Simulation summary

r2SCAN+rVV10 run on MgPt2Ge (Cmcm) finished: volume of the conventional unit cell = 254.7 Å³, number of formula units Z = 4
GGA-PBEsol run on LaB6 (Pm-3m) finished: volume of the conventional unit cell (Z = 1) = 70.39 Å³, volume per atom = 10.06 Å³
HSE run on TaNbO4 (P2_1) finished: volume of the conventional unit cell = 139.7 Å³, number of formula units Z = 2, volume per atom = 11.64 Å³
r²SCAN run on Nb3RuCN3 (Pm) finished: volume of the conventional unit cell = 86.13 Å³, number of formula units Z = 1
GGA-PBEsol run on Sn2ScTaO6 (Fm-3m) finished: volume of the conventional unit cell (Z = 4) = 527.3 Å³
MACE-MPA-0 (machine-learned potential) run on Co2AgSi2 (P4/mbm) finished: volume of the conventional unit cell = 122.9 Å³, number of formula units Z = 2
r2SCAN+U run on spinel ZnGa2O4 (Fd-3m) finished: volume of the conventional unit cell (Z = 8) = 577.9 Å³
r²SCAN run on Ir2S3 (R-3c) finished: volume of the conventional unit cell (hexagonal axes, Z = 6) = 491.4 Å³